Computed values

orthopyroxene zinc metasilicate by r²SCAN -> bulk modulus 65 GPa [expt.: ZnSiO3 (ilmenite): bulk modulus 216 GPa (K' assumed 4, static compression XRD)]
Cr3Rh4 (space group C2/m) by r²SCAN -> bulk modulus 266 GPa
Ti6Ni7Ga16 (space group Fm-3m) by r²SCAN -> bulk modulus 137 GPa
NaAg2SnF8 (space group P2/m) by r2SCAN+SOC -> orbital moments (spins along b, Ag) 0.034 μB, orbital moments (spins along [0.41 0 1], Ag) 0.042 μB